{"formula": "HfVS₂Se₂", "case": "chromium substitutional on vanadium (Cr_V) in a sheet, site fraction 1/6", "xc": "DFT-r2SCAN", "density of states within about 0.4 eV of the Fermi level [states/eV per atom]": 0.344, "spin polarisation near the Fermi level [%]": 76.19, "net spin moment of the cell [μB]": 7.415, "largest spin moment on one atom [μB]": 2.807}
{"formula": "PuOsB4", "sg": "Pbam", "xc": "DFT-r2SCAN", "mean Bader charge (Pu) [e]": 1.54, "mean Bader charge (Os) [e]": -0.03, "mean Bader charge (B) [e]": -0.38}
{"formula": "Ca2Bi2Se5", "sg": "P-3m1", "case": "holes", "xc": "HSE06 + SOC", "highest power factor over relaxation time (with a coefficient of at least 100 microvolt per K, 900 K) [×10¹⁰ W/(m K² s)]": 6.7}
{"formula": "monoclinic Sr₂LaTaO₆", "sg": "C2/m, No. 12", "xc": "DFT-r2SCAN", "remark": "has imaginary modes", "most imaginary phonon frequency [cm-1]": -83, "highest phonon frequency [cm-1]": 783}
{"formula": "tetragonal LaY₄Mg", "sg": "P4/mmm, No. 123", "xc": "DFT-r2SCAN", "reflectance (450 nm) [%]": 56, "reflectance (550 nm) [%]": 54, "reflectance (633 nm) [%]": 54, "reflectance (650 nm) [%]": 54}
{"formula": "Sc2CuZn2", "sg": "C2/m", "xc": "DFT-r2SCAN", "width of hyperbolic range [eV]": 0.00, "mean interband ε2 from 800 to 2500 nm": 44}
{"formula": "IrSi on top of Ga₂AsP (001)", "xc": "DFT-r2SCAN", "interface energy [J/m²]": 1.53}
{"formula": "monoclinic PuP₂IO₈", "sg": "C2/m, No. 12", "xc": "DFT-HSE06", "calculated band gap [eV]": 1.56}